Computed values

formula & symmetry & system & method & remark & result \\
\hline
LiYbAs & Pnma & - & DFT (r2SCAN) & - & fraction of incident sunlight absorbed by an opaque specimen 70 %; visible light transmittance of a 10 nm film 63 %; hyperbolic bandwidth 0.00 eV; interband ε2 averaged over 800–2500 nm 8.6 \\
Ti6ZnBi & No. 200 & - & DFT (r2SCAN) & - & ħω_p 1.79 eV; rms band velocity at the Fermi level 1.22 ×10⁵ m/s; ρ0λ product 20.9 ×10⁻¹⁶ Ω m² \\
Ag3AlGa2S6 & No. 159 & - & DFT (PBEsol) & - & bulk modulus B0 85 GPa \\
CsLiSO3·2H2O & No. 8 & - & hybrid DFT (HSE06) & - & computed minimum direct band gap 6.47 eV \\
Cd2La2Sb2N & I4/mmm & on the lattice of Mg2La2Sb2N & DFT (r2SCAN) & - & mean density of states in a window of roughly ±0.2 eV centred on EF 0.367 states/eV per atom \\
Cs3WH7 & Fmm2 & - & DFT (r2SCAN) & - & electron effective mass along c 1.0 mₑ; electron mass parallel to the b-axis 1.1 mₑ; conduction-band effective mass along a 1.4 mₑ \\
tetragonal double perovskite barium holmium tantalate & - & - & DFT (r2SCAN) & - & average volume per atom 15.0 Å^3/atom \\
hafnium zirconate & No. 4 & Al_Hf center & r2SCAN with HSE06 band edges & further charges may be stable & ZPL position for electron capture by a center of charge 0 4.61 eV; Franck-Condon shift dFC for capture of an electron by a center of charge 0 1.25 eV; average phonon energy ⟨ħω⟩ for electron trapping at a defect of charge 0 55 meV; lower-bound estimate of the Huang–Rhys parameter S for electron trapping in charge state 0 22.7; emission maximum assuming radiative electron capture by a center of charge 0 3.36 eV \\
Ca2GaNbO6 & No. 14 & - & DFT (r2SCAN) & - & per-atom electron population of the occupied O(2p) states 5.1; normalized first moment of the occupied O 2p projected density of states about the VBM -1.72 eV \\
Zr4PtGa3 & No. 25 & - & DFT (r2SCAN) & - & interband ε2 at 0.5 eV 57; interband ε2 at 0.75 eV 64; interband ε2 at 1 eV 45; interband ε2 at 1.25 eV 27; interband ε2 at 1.5 eV 20; interband ε2 at 2 eV 16 \\
PbIn2F4 & I4/mmm & - & r2SCAN+rVV10 & - & conduction-band density-of-states effective mass 0.63 mₑ; electron effective density of states (Nc) at room temperature 1.3e+19 per cm³; energy of the next conduction band above the lowest one 0.25 eV; hole eff. mass 1.6 mₑ; m*_DOS,h 2.6 mₑ; valence band effective density of states Nv at room temperature 1.1e+20 per cm³ \\
Ca3Pd3Ga8 & C2/m & - & DFT (r2SCAN) & - & g(EF) 0.29 per eV per atom \\
SnSi23 & No. 223 & - & DFT (r2SCAN) & - & zz component of the Sn electric-field-gradient tensor in its principal axis system 0.00 ×10²¹ V/m² \\
NpCuPO & No. 129 & - & DFT (r2SCAN) & - & per-atom electron population of the occupied P(3p) states 3.9; occupied P 3p band centre relative to EF -3.44 eV; per-atom electron population of the occupied O(2p) states 4.6; occupied O 2p band centre relative to EF -5.20 eV \\
amorphous Sn38Zn36In26 oxide & - & - & r2SCAN+rVV10 & a learned potential made the glass & site-averaged In Born charge 3.34 e; site-averaged O Born charge -2.10 e; site-averaged Sn Born charge 4.01 e; site-averaged Zn Born charge 2.19 e \\
Sr4SeS5 & Cm & - & PET-OMAD-S (machine-learned potential) & - & Hill-averaged shear modulus GH 18.48 GPa; aggregate Young's modulus Y (VRH) 48.56 GPa; Poisson's ratio (Voigt–Reuss–Hill average) 0.314; polycrystalline longitudinal sound velocity 4.188 km s⁻¹; isotropic aggregate VS 2.182 km s⁻¹; Debye temperature ΘD from the average sound velocity 247.9 K \\
amorphous B48N44H8 at 2.924 g/cm³ & - & - & r2SCAN+rVV10 & a learned potential made the glass; this method failed its lab check; its conductivities tend to be low & κAF at room temperature 2.03 W/m·K; thermal diffusivity coefficient at room temperature 0.850 mm²/s \\
Ca2Rh3Ir & No. 166 & - & DFT (r2SCAN) & - & absolute local spin moment on Rh including SOC 0.20 μ_B; absolute local spin moment on Ir including SOC 0.28 μ_B; net μ_spin (SOC) 0.83 μB per formula unit \\
β-(AlxGa1−x)2O3 (x = 0.125)/β-Al0.25In0.25Ga1.5O3 interface on a (001) β-Al0.25Ga1.75O3 substrate & - & - & a dielectric-dependent hybrid+SOC & - & conduction band step from β-Al0.25Ga1.75O3 to β-Al0.25In0.25Ga1.5O3 -0.216 eV; computed band gap Eg of β-Al0.25Ga1.75O3 5.297 eV; computed band gap Eg of β-Al0.25In0.25Ga1.5O3 5.082 eV \\
La6BO6N3 & No. 63 & (011) surface, ON (out of LaO2N) termination above LaO (out of LaO2N) and La & DFT (r2SCAN) & - & specific surface energy 0.91 J/m^2 \\
Sc4PdIn3 & No. 123 & - & DFT (r2SCAN) & metallic, and in good metals electrons carry most of the heat & ratio of bulk to shear moduli (K/G) 2.23; longitudinal wave speed cL 4.51 km s⁻¹; shear wave velocity 2.39 km s⁻¹; average speed of sound 2.67 km s⁻¹; θD 287 K; amorphous limit of the lattice thermal conductivity 0.67 W/m·K \\
Gd5Pb3 & P63/mcm & - & DFT (r2SCAN) & - & G-modulus 34 GPa; elastic modulus (E) 85 GPa \\
Fe2AlGe & No. 123 & (001) surface, half a layer of Fe termination above AlGe & DFT (r2SCAN) & - & electron work function 4.17 eV \\
Ba3Ag2Ga2 & No. 12 & - & DFT (r2SCAN) & - & ε1 at 633 nm -2.4; ε2 at 633 nm 12 \\